Boltzmann equation in r²SCAN, with Co's mass set to 27 predicts that Cu2CoAlO4 (P-3m1) (temperature: 300, mass of: Co, mass: 27.0) has a Tr(κph)/3 at T = 300 K from the phonon Boltzmann equation at the r2SCAN level, with one atomic species assigned a different mass of 76.72 W/m·K, a r2SCAN Boltzmann-transport lattice thermal conductivity κl along the best-conducting direction at 300 K after mass substitution on one element of 85.15 W/m·K, a lowest directional κL at 300 K (r2SCAN, phonon BTE, mass of one element altered) of 72.51 W/m·K, a ratio of κph along the most conductive direction to that along the least conductive at 300 K with one element assigned a different mass (Boltzmann transport, r²SCAN meta-GGA) of 1.17, an isotopically pure average lattice thermal conductivity at 300 K (r2SCAN, BTE, one element's mass changed) of 78.20 W/m·K and a mean phonon Γ/ω at 300 K (r2SCAN BTE, atomic mass of one species altered) of 1.34 %. Boltzmann equation in r²SCAN+rVV10, with Zn's mass set to 112.4 predicts that AgZn2GaSe4 (Cm) (temperature: 300, grain: 20, mass of: Zn, mass: 112.4) has a Tr(κph)/3 at T = 300 K from the phonon Boltzmann equation at the r2SCAN level, with one atomic species assigned a different mass of 1.19 W/m·K, a r2SCAN Boltzmann-transport lattice thermal conductivity κl along the best-conducting direction at 300 K after mass substitution on one element of 1.59 W/m·K, a lowest directional κL at 300 K (r2SCAN, phonon BTE, mass of one element altered) of 0.96 W/m·K, a ratio of κph along the most conductive direction to that along the least conductive at 300 K with one element assigned a different mass (Boltzmann transport, r²SCAN meta-GGA) of 1.66, an isotopically pure average lattice thermal conductivity at 300 K (r2SCAN, BTE, one element's mass changed) of 1.20 W/m·K and a mean phonon Γ/ω at 300 K (r2SCAN BTE, atomic mass of one species altered) of 4.40 %.